DFT results

Ta-Fe-Os-Al compound Ta$_2$FeOsAl$_2$ (space group C2/m), (1 1 1) face by r2SCAN => WF 4.35 eV
Ta2C (space group P-31m), (10-10) surface by r2SCAN => WF 3.49 eV
niobium antimonide (Nb$_5$Sb$_4$) (space group I4/m), (1 0 0) face, outermost layer Sb, subsurface Nb by r2SCAN => WF 4.94 eV
Zr-Ti-Bi compound Zr$_3$TiBi$_2$ (space group Immm), (0 1 1) face, outermost layer half a layer of Ti, subsurface Bi by r2SCAN => WF 3.92 eV
Fe-Co-Al compound Fe$_3$Co$_2$Al$_3$ (space group R3m), (0001) face, outermost layer half a layer of Fe, subsurface Al, Co and Al by r2SCAN => WF 4.23 eV
Ta-Nb-Ir compound TaNb$_2$Ir (space group P4$_2$/mmc), (1 0 0) face, outermost layer Nb, subsurface Ta$_2$Ir by r2SCAN => WF 3.86 eV
Mg-Rh-Ag compound Mg$_3$RhAg$_2$ (space group P$\bar{3}$m1), (10$\bar{1}$0) face, t$_{film}$ = 3.9 Å by mTASK (remark: doubtful) => WF 2.87 eV
Co-Ga-Al compound Co$_2$GaAl (space group Fm$\bar{3}$m), (1 1 1) face, outermost layer half a layer of Co, subsurface Ga by r2SCAN => WF 4.52 eV
AlVN2 (space group P63/mmc), (10-10) surface by r2SCAN => WF 3.33 eV
RhCo4Pt3 (space group C2/m), (010) surface, 6.6 Å film by WC => WF 4.62 eV
zirconium titanium carbide (Zr$_2$Ti$_2$C$_3$) (space group C2/m), (3 1 $\bar{1}$) face by r2SCAN => WF 3.56 eV
Mn-Ir compound MnIr$_5$ (space group P2/m), (1 0 0) face, outermost layer Ir, subsurface Ir, Ir, Ir and Ir by r2SCAN => WF 5.23 eV
Pd5Te (space group Cmmm), (010) surface, 11.5 Å film by LDA => WF 5.02 eV
W-Be compound WBe$_{22}$ (space group Fd$\bar{3}$m), (1 0 0) face, outermost layer 4 Be, subsurface 2 Be by r2SCAN => WF 4.84 eV
Cr-Rh compound CrRh$_2$, slab cut parallel to the (001) plane, thickness ≈ 11 Å, V substituted for the outermost Cr by PBEsol => WF 5.04 eV
La2NiRhGe4 (space group Amm2), (001) surface, ending in half a plane of Ge over Ge and La by r2SCAN => WF 5.11 eV
magnesium rhodium iridium germanide (Mg$_4$RhIrGe$_2$) (space group P$\bar{6}$m2), (10$\bar{1}$0) face, outermost layer half a layer of Ge, subsurface Mg$_2$Rh by r2SCAN => WF 4.10 eV
Ti3P (space group P42/n), (110) surface by r2SCAN => WF 3.24 eV
TaZn2 (space group Fd-3m), (211) surface by r2SCAN+rVV10 => WF 4.12 eV
Ti-Nb-Mo compound TiNb$_2$Mo (space group F$\bar{4}$3m), (1 1 0) face, t$_{film}$ = 9.1 Å by r2SCAN => WF 4.52 eV
LaAg8Al4 (space group I4/mmm), (100) surface, ending in LaAg4 over Ag by r2SCAN => WF 3.69 eV
manganese iron silicide (MnFeSi) (space group P$\bar{6}$2m), (30$\bar{3}$2) face by r2SCAN => WF 4.32 eV
calcium scandium oxide (Ca$_2$ScO$_3$) (space group Immm), (0 0 1) face by r2SCAN+rVV10 => WF 3.46 eV
barium copper germanide (BaCuGe) (space group P6$_3$/mmc), (10$\bar{1}$1) face by PBEsol => WF 2.98 eV